DFT results

Y2Ni3P4 (P-4m2) by DFT-PBEsol -> unit cell volume 132.9 Å³, number of atoms in the cell 9
cubic Ir₂ZnGe (Fm3̄m) by DFT (r2SCAN) -> volume of the unit cell (Z = 4) 220.5 Å³
C49 TiSi2 (Cmcm) by AM05 -> cell volume 165.6 Å³, number of atoms in the cell 12, volume per atom 13.80 Å³
Heusler Co₂TiSn by DFT (r2SCAN) -> unit-cell volume 222.1 Å³, number of atoms in the cell 16
cubic K2TeBr6 (Fm-3m) by DFT-PBEsol -> cell volume 1200 Å³, number of atoms in the cell 36
In2Al2PAs3 (R3m) by GFN1-xTB (tight binding) -> unit cell volume (hexagonal axes) 572.7 Å³, number of formula units Z 3
tetragonal K₂CdGeSe₄ (I4̄) by DFT (r2SCAN) -> volume of the conventional unit cell 492.1 Å³, number of atoms in the cell 16
trigonal CaGe(BO₃)₂ (P3̄1c) by DFT (r2SCAN) -> cell volume V 201.0 Å³, number of atoms in the cell 20
rhombohedral BiAl(BO₃)₂ (R3̄) by DFT (r2SCAN) -> unit cell volume (hexagonal axes, 30 atoms) 305.7 Å³
Na3LiSb2Se6 (C2/m) by DFT (r2SCAN) -> unit-cell volume 576.2 Å³, number of formula units Z 2
Sc5Rh4Pd (P4/mmm) by MACE-MPA-0 (machine-learned potential) -> unit cell volume 170.5 Å³, number of formula units Z 1, volume per atom 17.05 Å³
tetragonal HfTiNbAu (P4mm) by WC -> unit cell volume 71.28 Å³, number of formula units Z 1
orthorhombic ScTi₃ (Pmmn) by DFT (r2SCAN) -> cell volume V (Z = 2) 150.7 Å³, volume per atom 18.84 Å³
Nb3N2 (Pbcn) by r2SCAN+rVV10 -> volume of the unit cell 246.8 Å³, number of formula units Z 4, volume per atom 12.34 Å³
marcasite-type RuSb₂ (Pnnm) by revPBE -> unit cell volume (Z = 2) 132.8 Å³, volume per atom 22.14 Å³
rhombohedral Hg₂PCl (R3m) by DFT-PBE -> unit-cell volume (hexagonal axes) 362.6 Å³, number of formula units Z 3, volume per atom 30.22 Å³